First-principles data

V4MnFe3 (P4/mmm), (214) face by DFT (r2SCAN) => specific surface energy 2.77 J m⁻²
TlFeH6 (R-3) by DFT (r2SCAN) (remark: not the ground state) => magnetic moment per atom 0.26 μ_B/atom
CsRbBeF4 (P2_1/m) by DFT (r2SCAN) => computed E_g (direct) 7.48 eV
C26H8F2N4S4 (P-1) by r2SCAN+rVV10 => occupation n_3p per S atom 3.8, centroid of the occupied S 3p PDOS (E_VBM = 0) -3.80 eV, occupation n_2p per F atom 5.2, centroid of the occupied F 2p PDOS (E_VBM = 0) -6.84 eV
RbAg(HF2)2 (I222) by DFT (r2SCAN) => occupation n_2p per F atom 5.7, centroid of the occupied F 2p PDOS (E_VBM = 0) -3.53 eV
C21H12ClN3O (P-1) by r2SCAN+rVV10 => mean Bader charge on carbon atoms 0.20 e, mean Bader charge on hydrogen atoms 0.09 e, mean Bader charge on oxygen atoms -1.19 e, mean Bader charge on nitrogen atoms -1.26 e, mean Bader charge on chlorine atoms -0.27 e
chalcopyrite CuGaS2 (I-42d) by HISS => computed band gap 2.72 eV; vs measured: band gap = 2.4 eV (chalcopyrite, direct)
FeRh5In4 (P4/mmm) by DFT (r2SCAN) => ⟨V_Bader⟩(Fe) 10.6 Å³, ⟨V_Bader⟩(Rh) 17.7 Å³, ⟨V_Bader⟩(In) 14.9 Å³
HfNbN2 (P-3m1), 2/2 superlattice by hybrid DFT (HSE06) => mean density of states in a window of roughly ±0.4 eV centred on E_F 0.169 states/eV per atom
WNi (Pmma) by DFT (PBEsol) (remark: without LO-TO splitting) => highest-frequency Γ mode without LO–TO splitting 253 cm-1
BaAgAu4 (F-43m) by DFT (r2SCAN) => wavelength of the reflectance dip 490 nm, reflectance at the local minimum of the reflection spectrum 45 %
Cs8Au4HCl3 (R-3m) by r2SCAN+rVV10 => occupation n_5p per Cs atom 6.0, centroid of the occupied Cs 5p PDOS (E_VBM = 0) -8.22 eV, occupation n_5d per Au atom 10, centroid of the occupied Au 5d PDOS (E_VBM = 0) -1.97 eV, occupation n_1s per H atom 1.6, centroid of the occupied H 1s PDOS (E_VBM = 0) -0.24 eV
LiGaSeS (Cc) by DFT (r2SCAN) => 11 component of the elastic stiffness tensor in Voigt notation 69.1 GPa, 12 component of the elastic stiffness tensor in Voigt notation 21.2 GPa, 13 component of the elastic stiffness tensor in Voigt notation 38.4 GPa, 22 component of the elastic stiffness tensor in Voigt notation 69.0 GPa, 23 component of the elastic stiffness tensor in Voigt notation 38.6 GPa, 33 component of the elastic stiffness tensor in Voigt notation 62.3 GPa
Ge3As2Te6 (R3m) by rev-vdW-DF2 => volumetric mass density 6.15 g/cm^3, decomposition energy (negative if stable) 4 meV atom⁻¹; vs measured: Ge3As2Te6 (trigonal, R-3m): density = 6.29 g/cm³ (X-ray density)
Y3Sc2Al3O12 garnet by DFT (r2SCAN) => rms atomic displacement of yttrium per Cartesian direction at 0 K 0.035 Å, rms atomic displacement of scandium per Cartesian direction at 0 K 0.039 Å, rms atomic displacement of aluminum per Cartesian direction at 0 K 0.042 Å, rms atomic displacement of oxygen per Cartesian direction at 0 K 0.053 Å
Na2PbI4 (Cmmm), interstitial H, in the growth that favours it most by r2SCAN+rVV10 with HSE06 band edges (remark: further charges may be stable) => defect formation energy at the valence band maximum (q = +1) 0.65 eV, defect formation energy at the valence band maximum (q = -1) 3.93 eV
Sr2InGaS5 (Cmc2_1) by hybrid DFT (HSE06) => computed band gap 2.85 eV
Ba4SrGaAl5 (P-6m2) by DFT (r2SCAN) => volumetric mass density 4.05 g/cm^3
Pd6Ag5Bi (Immm) by DFT (r2SCAN) => 44 component of the elastic stiffness tensor in Voigt notation 67.5 GPa, 55 component of the elastic stiffness tensor in Voigt notation 39.4 GPa, 66 component of the elastic stiffness tensor in Voigt notation 64.0 GPa
NbMoC (Fdd2) by DFT (r2SCAN) => 11 component of the elastic stiffness tensor in Voigt notation 446 GPa, 12 component of the elastic stiffness tensor in Voigt notation 188 GPa, 13 component of the elastic stiffness tensor in Voigt notation 184 GPa, 22 component of the elastic stiffness tensor in Voigt notation 471 GPa, 23 component of the elastic stiffness tensor in Voigt notation 166 GPa, 33 component of the elastic stiffness tensor in Voigt notation 460 GPa
CaF2 on Si(111) with P incorporated on Si sites at the interface, 0.49×10¹⁴ cm⁻² by DFT (r2SCAN) (remark: includes band bending; an idealized interface; this method failed its lab check) => upward shift of the CaF2 band edges relative to silicon caused by the dopant -0.24 eV
ordered CdSiAs1.5P0.5 (C2), temp. 300 K by DFT (r2SCAN) => median free path of the heat carriers 300 nm, median phonon group velocity (heat-carrying modes) 2.6 km/s, median relaxation time τ of the heat carriers 100 ps
CaAuCu (Imm2) by DFT (PBEsol) (remark: without LO-TO splitting) => highest-frequency Γ mode without LO–TO splitting 208 cm-1
CaTbPd2P2 (P6_3/mmc) by DFT (r2SCAN) (remark: 4f moments left out) => magnetic moment per atom 0.00 μ_B/atom